Simulation summary

We ran r²SCAN on CaFeRhGe2 [I-4m2] and found that its calculated band-gap energy is 0.00 eV.